Simulation summary

At the MACE-MPA-0 (machine-learned potential) level, CuPt-ordered In2PAs (R3m) shows a unit cell volume (hexagonal axes, 12 atoms) of 337.1 Å³.

At the revPBE level, Co$_3$Sn$_2$S$_2$ (R$\bar{3}$m) shows a unit cell volume (hexagonal axes, Z = 3) of 338.3 Å³.

According to r²SCAN+rVV10, CoGeNS$_2$ (P2$_1$) has a unit cell volume (40 atoms) of 672.8 Å³ and a volume per atom of 16.82 Å³.

According to DFT-PBEsol, LaC$_8$ (P6/mmm) has a unit cell volume (Z = 1) of 100.3 Å³.

At the r²SCAN+rVV10 level, antifluorite Na$_2$S shows a unit cell volume of 272.6 Å³, a number of formula units Z of 4 and a volume per atom of 22.72 Å³.

According to DFT-PBEsol, MnHgSe2 (R-3m) has a unit cell volume (hexagonal axes) of 258.0 Å³ and a number of atoms in the cell of 12.

According to DFT (r2SCAN), Si$_2$CO$_6$ (Imma) has a unit cell volume (Z = 4) of 447.8 Å³.

At the PET-OMat-S (machine-learned potential) level, Rb$_2$CaSn$_2$Se$_4$ (C2/m) shows a unit cell volume of 600.6 Å³, a number of formula units Z of 2 and a volume per atom of 33.37 Å³.

According to r²SCAN+SOC, CaIn2Sb (P4/mmm) has a unit cell volume (Z = 1) of 108.3 Å³.

At the r²SCAN+rVV10 level, LiHS (Ama2) shows a unit cell volume of 184.8 Å³ and a number of formula units Z of 4.

At the optB88-vdW level, NaAuPbTe$_2$ (P2/c) shows a unit cell volume of 334.7 Å³, a number of formula units Z of 2 and a volume per atom of 33.47 Å³.

At the hybrid DFT (HSE06) level, Pt$_2$Ge$_2$TeS (P2$_1$) shows a unit cell volume of 225.6 Å³ and a number of formula units Z of 2.

At the PET-OMAD-S (machine-learned potential) level, Sc$_6$CN$_2$ (C2/m) shows a unit cell volume of 287.7 Å³, a number of atoms in the cell of 18 and a volume per atom of 15.98 Å³.

At the DFT (r2SCAN) level, cubic perovskite BaTiO$_3$ shows a unit cell volume of 63.89 Å³ and a number of atoms in the cell of 5.

At the PET-OMat-S (machine-learned potential) level, LaIrZn (P$\bar{6}$m2) shows a unit cell volume of 66.90 Å³ and a number of formula units Z of 1.

According to DFT-PBEsol, MnRh$_6$Cd$_3$In$_2$ (Cmmm) has a unit cell volume of 375.9 Å³ and a number of atoms in the cell of 24.